Calculated properties

## Si5C (P3m1, no. 156)
Tersoff (force field) results
conventional cell volume: 97.99 Å³
number of formula units Z: 1

## Ti2MoSi2 (C2/m, no. 12)
PET-MAD-S 1.6 (machine-learned potential) results
remark: doubtful: it relaxed to a cell whose proportions differ from the given one's by over 8%
conventional cell volume (10 atoms): 147.3 Å³

## Cr2Mo2N5 (I4/mmm, no. 139)
r2SCANh results
conventional cell volume: 180.2 Å³
number of formula units Z: 2

## ScAlN2 (R-3m, no. 166)
r²SCAN results
conventional cell volume (hexagonal axes): 272.6 Å³
number of formula units Z: 6
volume per atom: 11.36 Å³

## ScSe5 (Cmcm, no. 63)
r2SCAN+D4 results
conventional cell volume (Z = 4): 622.8 Å³

## HfTi3Si3Ge (Pm, no. 6)
PET-OMat-S (machine-learned potential) results
conventional cell volume: 126.8 Å³
number of formula units Z: 1

## LuTi2Ga4 (I4/mmm)
r²SCAN results
conventional cell volume: 241.5 Å³
number of formula units Z: 2

## InBF4 (indium(I) tetrafluoroborate) (Pmn2_1, no. 31)
r²SCAN results
conventional cell volume (12 atoms): 203.0 Å³

## CoNiCu6 (P3m1, no. 156)
EAM (force field) results
conventional cell volume: 94.02 Å³
number of formula units Z: 1
volume per atom: 11.75 Å³

## Na4La2(CO3)5 (Cmc2_1, no. 36)
HSE06 results
conventional cell volume (104 atoms): 1240 Å³

## MgCd2Sc6Zn3 (Cmmm, no. 65)
HSE06 results
conventional cell volume: 493.9 Å³
number of formula units Z: 2

## NiRh2IrAl4 (P4/mmm, no. 123)
r²SCAN results
conventional cell volume (Z = 1): 103.8 Å³

## Cd3S2Se (C2/m, no. 12)
r²SCAN results
conventional cell volume: 510.1 Å³
number of atoms in the cell: 24
volume per atom: 21.25 Å³

## Ba2SrAs2 (P-3m1)
WC results
conventional cell volume: 177.0 Å³
number of atoms in the cell: 5

## 2H-WSe2 (P63/mmc)
r2SCAN+rVV10 results
conventional cell volume (6 atoms): 124.0 Å³

## K3Mn2NiO6 (P-1, no. 2)
PBE+U results
conventional cell volume: 389.8 Å³
number of formula units Z: 2
volume per atom: 16.24 Å³

## Cu2Ga2Te3Se (C2, no. 5)
r²SCAN results
conventional cell volume (16 atoms): 414.1 Å³

## AlWSi2ON4F (R3m, no. 160)
r²SCAN results
conventional cell volume (hexagonal axes, 30 atoms): 319.5 Å³

## Tl4OSe (P2_1/m, no. 11)
r2SCAN+rVV10 results
conventional cell volume: 343.8 Å³
number of formula units Z: 2

## IrNi (Pm-3m, no. 221)
LDA results
conventional cell volume: 24.02 Å³
number of atoms in the cell: 2
volume per atom: 12.01 Å³

## Cs4CdZnGe2 (C2/m, no. 12)
r²SCAN results
conventional cell volume: 644.3 Å³
number of formula units Z: 2

## CuAu-ordered CuAlSe2 (P-4m2)
HSE06 results
conventional cell volume (4 atoms): 87.48 Å³

## ReAlGe (P4/nmm, no. 129)
r2SCAN-L results
conventional cell volume: 86.60 Å³
number of formula units Z: 2

## Li8HgCd3Cl16 (P2/m, no. 10)
r2SCAN+rVV10 results
conventional cell volume (28 atoms): 593.0 Å³
volume per atom: 21.18 Å³